Calculated properties

crystal	space group	system	theory	remark	result
Na₂FeReO₆	R3̄, No. 148	-	r2SCAN+U shifted to the HSE06 gap	-	refractive index at 589 nm (across c) 2.71; refractive index at 589 nm (along c) 2.75
YbNi₄Cd	F4̄3m, No. 216	(100) surface plane	DFT-r2SCAN	-	surface energy 1.81 J/m2
RbTbCdTe₃	Cmcm, No. 63	-	r2SCAN+rVV10	-	hole mass (along a) 0.20 m_e; hole mass (along c) 1.3 m_e; hole mass (along b) 1.8 m_e
PdNi₅Se₈	I4̄m2, No. 119	neutral Se_Ni (6-fold site), 28-atom cell	DFT-r2SCAN	-	density of states within about 0.4 eV of the Fermi level 0.585 states/eV per atom
Ag₂BiSbS₄	Imma, No. 74	V_S, site 8h at 0 0.0 0.75	DD-RSH-CAM	further charges may be stable; By its imaginary polar vibration the perfect crystal would distort at 0 K, and these numbers are for the undistorted form	transition level above valence band (+2/0) 0.50 eV; transition level below conduction band (+2/0) 0.44 eV
C₁₂H₈N₄S₄Zn	C2/c, No. 15	-	r2SCAN+rVV10	-	distance to the next valence band 0.00 eV
SrMgSbF	P4/nmm, No. 129	V_Sb, in the growth that favours it most	r2SCAN with HSE06 band edges	-	formation energy with Fermi level in mid gap 1.01 eV
Nb₃Te (110) contact to Lu₂WO₆ (001)	-	-	r2SCAN+rVV10 with HSE06 band edges	this method failed a lab check: a barrier's change between two metals on one substrate	electron barrier 0.63 eV; hole barrier 4.11 eV
titanite-type CaGe2O5	C2/c	at 300 K	DFT-r2SCAN	-	cubic forces at classical thermal displacements percent of harmonic 14; four phonon percent of heat carrying phonons scattering 6; tunnelling percent of conductivity 8
La(H₂PO₂)₃·H₂O	P1̄, No. 2	-	r2SCAN+rVV10	-	hole mass (at 15° from [1−10]) 14 m_e; hole mass (at 24° from [110]) 35 m_e
6H-Ba₄Ta₂O₉	P6₃/m, No. 176	-	DFT-HSE06	-	electronic permittivity 3.47; refractive index 1.86; birefringence 0.103; reflectance below the gap 0.091; electronic polarisability 28.7 Å³ per formula unit
crystalline Hf3W on amorphous Al2O3 with 4.5 O/nm² between them	-	-	DFT-r2SCAN	a learned potential made the glass	work function of the parted electrode 3.616 eV; unrelaxed work of separation 3.050 J/m²